We ran r2SCAN meta-GGA on Cu2Ge2As3P (space group #5) and found that its volume of the conventional unit cell is 328.5 Å³, its number of formula units Z is 2 and its volume per atom is 20.53 Å³.

We ran PBE+D3(BJ) on AlB7N8 (space group #44) and found that its volume of the conventional unit cell (Z = 2) is 310.6 Å³ and its volume per atom is 9.706 Å³.

When K2VNbO6 (space group Pm) is calculated with GGA-PBEsol, the volume of the conventional unit cell is 138.2 Å³, the number of formula units Z is 1 and the volume per atom is 13.82 Å³.

When AgK2AsCl6 (space group #225) is calculated with HSE06 hybrid DFT, the volume of the conventional unit cell is 1107 Å³ and the number of formula units Z is 4.

When ordered Zr0.75Ti0.25Se2 (space group #166) is calculated with rev-vdW-DF2, the volume of the conventional unit cell (hexagonal axes) is 902.7 Å³ and the number of atoms in the cell is 36.

We ran vdW-DF3-opt1 on HfTiNS (space group R3m) and found that its volume of the conventional unit cell (hexagonal axes, Z = 3) is 156.3 Å³.

When Hg3In2GaTe3I3 (space group P31m) is calculated with HSE06+D3(BJ), the volume of the conventional unit cell (Z = 1) is 404.4 Å³.

When TiS (space group P-6m2) is calculated with r2SCAN meta-GGA, the volume of the conventional unit cell is 29.67 Å³ and the number of atoms in the cell is 2.

When Si (space group #206) is calculated with PET-OMat-S (machine-learned potential), the volume of the conventional unit cell is 294.7 Å³ and the number of atoms in the cell is 16.

We ran r2SCAN+rVV10 on CuLuTe2 (space group #166) and found that its volume of the conventional unit cell (hexagonal axes, Z = 3) is 304.2 Å³.

We ran r2SCAN meta-GGA on MoIr9 (space group P-6m2) and found that its volume of the conventional unit cell (Z = 1) is 143.6 Å³.

When RhAuIn2 (space group P4/mmm) is calculated with r2SCAN meta-GGA, the volume of the conventional unit cell is 72.36 Å³ and the number of atoms in the cell is 4.

When PtFeSb6 (space group #12) is calculated with GGA-PBEsol, the volume of the conventional unit cell is 772.6 Å³ and the number of atoms in the cell is 32.

We ran r2SCAN meta-GGA on PdNiTe (space group #62) and found that its volume of the conventional unit cell (Z = 4) is 199.6 Å³.

We ran GGA-PBEsol on ordered Hf0.5Ti0.5O2 (space group #119) and found that its volume of the conventional unit cell is 151.3 Å³ and its number of atoms in the cell is 12.

We ran GFN1-xTB (tight binding) on ZB InP and found that its volume of the conventional unit cell (8 atoms) is 213.3 Å³.